Simulation summary

KPdBrF2 (Cmcm) by DFT (r2SCAN) -> optical dielectric constant (real part, 633 nm) -3.3, dielectric loss factor ε″ at 633 nm wavelength 1.9
HfInH (P-6m2, No. 187) by DFT (r2SCAN) -> optical dielectric constant (real part, 633 nm) 6.8, dielectric loss factor ε″ at 633 nm wavelength 19
TaNbW2B4 (Pmm2, No. 25) by DFT (r2SCAN) -> optical dielectric constant (real part, 633 nm) -2.1, dielectric loss factor ε″ at 633 nm wavelength 17
Sc3InB4 (Pmmm, No. 47) by DFT (r2SCAN) -> optical dielectric constant (real part, 633 nm) 3.2, dielectric loss factor ε″ at 633 nm wavelength 14
Y2MgIr3Ga4 (P-4m2, No. 115) by DFT (r2SCAN) -> optical dielectric constant (real part, 633 nm) -5.2, dielectric loss factor ε″ at 633 nm wavelength 16
BaAg5 (P6/mmm, No. 191) by DFT (r2SCAN) -> optical dielectric constant (real part, 633 nm) -11, dielectric loss factor ε″ at 633 nm wavelength 8.2
ScPt9Ga2 (P4/mmm) by DFT (r2SCAN) -> optical dielectric constant (real part, 633 nm) 15, dielectric loss factor ε″ at 633 nm wavelength 27
Ni4GaGe3 (Cm, No. 8) by DFT (r2SCAN) -> optical dielectric constant (real part, 633 nm) -0.94, dielectric loss factor ε″ at 633 nm wavelength 18
Ca3Ga4Al4 (Immm, No. 71) by DFT (r2SCAN) -> optical dielectric constant (real part, 633 nm) -4.1, dielectric loss factor ε″ at 633 nm wavelength 36
Zr2Rh3Zn2 (C2/m, No. 12) by DFT (r2SCAN) -> optical dielectric constant (real part, 633 nm) 2.1, dielectric loss factor ε″ at 633 nm wavelength 20
ScAlSn (Cmcm) by DFT (r2SCAN) -> optical dielectric constant (real part, 633 nm) 1.1, dielectric loss factor ε″ at 633 nm wavelength 21
V3CrIr4 (Cmmm, No. 65) by DFT (r2SCAN) -> optical dielectric constant (real part, 633 nm) 9.7, dielectric loss factor ε″ at 633 nm wavelength 36
Ca2InBi5 (Cmmm, No. 65) by r2SCAN+rVV10 -> optical dielectric constant (real part, 633 nm) -22, dielectric loss factor ε″ at 633 nm wavelength 16
YbH2P2O7 (C2/c) by DFT (r2SCAN) -> optical dielectric constant (real part, 633 nm) 3.2, dielectric loss factor ε″ at 633 nm wavelength 0.08
Cr23C6 (Fm-3m, No. 225) by DFT (r2SCAN) -> optical dielectric constant (real part, 633 nm) 8.9, dielectric loss factor ε″ at 633 nm wavelength 30
La8As3Se5 (R-3m, No. 166) by r2SCAN+rVV10 -> optical dielectric constant (real part, 633 nm) 3.4, dielectric loss factor ε″ at 633 nm wavelength 1.4
Pt12AgSn3 (P4/mmm) by DFT (r2SCAN) -> optical dielectric constant (real part, 633 nm) -5.3, dielectric loss factor ε″ at 633 nm wavelength 34
HfRh2Ag (P4/mmm, No. 123) by DFT (r2SCAN) -> optical dielectric constant (real part, 633 nm) 24, dielectric loss factor ε″ at 633 nm wavelength 22
LaRuZnGa2 (P4/mmm, No. 123) by DFT (r2SCAN) -> optical dielectric constant (real part, 633 nm) 8.7, dielectric loss factor ε″ at 633 nm wavelength 13
Mg2InGa8 (P4/mmm, No. 123) by DFT (r2SCAN) -> optical dielectric constant (real part, 633 nm) -42, dielectric loss factor ε″ at 633 nm wavelength 29
TiTaVIr (F-43m, No. 216) by DFT (r2SCAN) -> optical dielectric constant (real part, 633 nm) 4.0, dielectric loss factor ε″ at 633 nm wavelength 33
TlCrBr3 (Pm-3m, No. 221) by r2SCAN+U+rVV10 -> optical dielectric constant (real part, 633 nm) 2.5, dielectric loss factor ε″ at 633 nm wavelength 0.22
Ca2Al3 (Fdd2) by DFT (r2SCAN) -> optical dielectric constant (real part, 633 nm) -11, dielectric loss factor ε″ at 633 nm wavelength 20
Ca2Zn6In (P-3m1, No. 164) by DFT (r2SCAN) -> optical dielectric constant (real part, 633 nm) -19, dielectric loss factor ε″ at 633 nm wavelength 16
Zr2CuGe4 (Cmcm, No. 63) by DFT (r2SCAN) -> optical dielectric constant (real part, 633 nm) 3.6, dielectric loss factor ε″ at 633 nm wavelength 27
Y4Ni3In16 (P4/mmm, No. 123) by DFT (r2SCAN) -> optical dielectric constant (real part, 633 nm) -4.2, dielectric loss factor ε″ at 633 nm wavelength 32
La6Sn2NF (Fm-3m) by r2SCAN+rVV10 -> optical dielectric constant (real part, 633 nm) -1.0, dielectric loss factor ε″ at 633 nm wavelength 16
Pd3Ge (Pnma) by DFT (r2SCAN) -> optical dielectric constant (real part, 633 nm) -3.6, dielectric loss factor ε″ at 633 nm wavelength 23
DyMgIn (P-62m, No. 189) by DFT (r2SCAN) -> optical dielectric constant (real part, 633 nm) -4.5, dielectric loss factor ε″ at 633 nm wavelength 25
ZrRuAl5 (P4/mmm, No. 123) by DFT (r2SCAN) -> optical dielectric constant (real part, 633 nm) 0.81, dielectric loss factor ε″ at 633 nm wavelength 21
HfNiSi3 (Cmmm, No. 65) by DFT (r2SCAN) -> optical dielectric constant (real part, 633 nm) 4.3, dielectric loss factor ε″ at 633 nm wavelength 21
V4WFe (P4/mmm) by DFT (r2SCAN) -> optical dielectric constant (real part, 633 nm) -0.20, dielectric loss factor ε″ at 633 nm wavelength 28